First-principles data

## Sc11Rh4Al9 (Cmmm)
DFT-r2SCAN results
unit-cell volume: 896.6 Å³
number of atoms in the cell: 48